DFT results

Formula & Space group & Case & Theory & Remark & Result \\
\hline
Pd3CuSb & P21/m & - & r2SCAN meta-GGA & - & CIELAB lightness L* 80; CIELAB a* 0.00; yellowness (b*) 6; C* 6 \\
Zr₂TiPd₃ & Cmmm, orthorhombic & - & r2SCAN meta-GGA & - & ΔE_f -0.56 eV/atom \\
Mg3Rh2Pt & P-3m1 & - & r2SCAN meta-GGA & - & electronic DOS at the Fermi energy 0.38 per eV per atom \\
Fm-3m ScSb(100) on Fm-3m BaS(100) & - & - & r2SCAN+rVV10 & this method failed a lab check: work of separation & work of separation per unit area 0.472 J/m2 \\
Ge₁₋ₓSnₓ (x = 0.125)/Si₁₋ₓGeₓ (x = 0.46875), (001) orientation, at the in-plane lattice constant of Si₀.₅Ge₀.₅ & - & - & HSE06 with spin–orbit coupling & - & CBM of the second layer relative to the first layer -0.141 eV; VBM of the first layer relative to the second layer 0.802 eV; computed energy gap of the second layer 0.955 eV \\
Pd2B & Pnnm & - & r2SCAN meta-GGA & - & average interband contribution to Im(ε) in the 800–2500 nm range 8.8 \\
YZn₃GaBi₄ & Pm, monoclinic & - & r2SCAN+rVV10 & - & atomic volume 25.6 A^3/atom \\
ordered Mg₀.₇₅Cd₀.₂₅Te & P4̄3m, cubic & - & r2SCAN+rVV10 & - & orientation-averaged linear expansion coefficient α(300 K) 4.8 10⁻⁶/K; mean coefficient of linear thermal expansion from 300 to 1000 K 5.4 10⁻⁶/K; coefficient of thermal expansion at 300 K in the full quasiharmonic approximation 5.0 10⁻⁶/K; average Gruneisen parameter at 300 K 0.49; thermal pressure slope α_V·K_T at 300 K 0.57 MPa/K; zero-point volume expansion 0.39 % of volume \\
InS & Pnnm, orthorhombic & Fe_In & r2SCAN, against HSE06's band edges & - & position of the defect's donor level below E_CBM 1.77 eV; acceptor level above the VBM 1.20 eV; ionisation energy of the defect's deepest level with respect to the closer band edge 1.00 eV \\
Li₃AlN₂ & Ia3̄, cubic & v_N, at (0, 0, 0) on Wyckoff site 8a, growth optimized to form this defect & r2SCAN with HSE06 band edges & - & defect formation enthalpy with the Fermi energy at midgap 1.08 eV \\
LaPt₅Ge₂ & Immm, orthorhombic & - & r2SCAN meta-GGA & - & atomic volume 17.8 A^3/atom \\
Zr₃Sn₂Se₈ & C2/m, monoclinic & - & r2SCAN+rVV10 & - & electron effective mass for density of states calculations 0.69 m_0; conduction-band effective DOS at 300 K 1.4e+19 per cm³; spacing of the two lowest CBs 0.33 eV; hole effective mass 0.46 m_0; m_dh* 0.74 m_0; effective density of states in the valence band at 300 K 1.6e+19 per cm³ \\
AgInSnTe₄ & I4̄, tetragonal & for T = 300 K & r2SCAN+rVV10 & - & median mean free path (MFP) of heat-conducting phonons 47 nm; median velocity of the phonons responsible for heat conduction 1.3 km s⁻¹; median phonon scattering time for heat-carrying modes 32 ps \\
La₃Ni₂Ru₂P₄ & P3̄m1, trigonal & - & r2SCAN meta-GGA & - & absorptive part of the interband relative permittivity at 3 eV 10; absorptive part of the interband relative permittivity at 5 eV 6.8 \\
SnTe₂ & P3̄m1, trigonal & - & optB86b-vdW & - & computed energy band gap 0.00 eV \\
baddeleyite-type HfO₂ & - & (v_O + Mg_Hf) complex & HSE06 hybrid DFT & the host may rearrange around Mg_Hf–v_O(+2) & metastable (+2/+1) defect level above the top of the valence band 1.22 eV; metastable (+2/+1) defect level below the bottom of the conduction band 4.47 eV \\
ScGaAl₂O₆ & Pna2₁, orthorhombic & (102) face & r2SCAN meta-GGA & - & surface energy 1.63 J/m2 \\
Al₃PAsSb & Cm, monoclinic & +6.75% [010]/[001] shear strain & HSE06 hybrid DFT & - & lowest zone-center optical phonon frequency (negative if imaginary) 54.14 cm⁻¹ \\
LaCu₂Sb₂O₄Se₂ & I4/mmm, tetragonal & - & r2SCAN+rVV10 & - & modulus of rigidity 37.7 GPa; tensile modulus 95.8 GPa; Poisson's ratio 0.27; calculated density 6.65 g/cm³; bulk modulus B 66.6 GPa; universal elastic anisotropy index 0.82 \\
NiIr₂Zn₄ & I4/mmm, tetragonal & - & r2SCAN meta-GGA & - & absorptive part of the interband relative permittivity at 0.5 eV 34; absorptive part of the interband relative permittivity at 0.75 eV 32; absorptive part of the interband relative permittivity at 1 eV 42; absorptive part of the interband relative permittivity at 1.25 eV 41; absorptive part of the interband relative permittivity at 1.5 eV 27; absorptive part of the interband relative permittivity at 2 eV 18 \\
NbFeBe & Imma & - & r2SCAN meta-GGA & - & maximum on-site magnetic moment 2.15 μB; magnetization 0.00 T; absolute value of the spin polarization at E_F 0.00 %; E(lowest non-FM order) − E(FM) -38 meV per magnetic atom \\
TaNi₂ (001)/BaNb₇O₉ (001) interface & - & - & r2SCAN+rVV10 & - & work of separation per unit area 1.63 J/m2; closest atomic contact across the interface 1.98 Å; Φ(film) − Φ(substrate) 2.18 eV \\
BaInO₃ & Pm3̄m, cubic & - & MACE-MPA-0 (machine-learned potential) & - & bulk modulus B_0 104 GPa \\
melt-quenched amorphous S₇₆As₂₄ & - & - & r2SCAN+rVV10 & a learned potential made the glass & mean Born effective charge of arsenic 1.78 e; mean Born effective charge of sulfur -0.56 e \\